DFT results

With r2SCAN with HSE06 band edges, we obtain for a tin-site vacancy in Heusler SnTiRu2 (at the chemical potential limit most favorable to the defect) (remark: further charges may be stable) a formation energy with Fermi level at valence band top (charge -4) of 2.21 eV.
With DFT-HSE06, we obtain for C11H15ClN2O3S in P-1 a calculated least direct gap of 4.49 eV and a calculated band gap with spin-orbit coupling of 4.47 eV.